* hexagonal ScBr₂I in P6₃/mmc, hexagonal, fixed TlBr₂I cell: LDA softest optical mode frequency at q = 0 (negative if unstable) -114.2 cm-1
* rhombohedral Ga₂InB₂As₅ in R3m, rhombohedral, external pressure of 6 GPa: PBEsol softest optical mode frequency at q = 0 (negative if unstable) 23.65 cm-1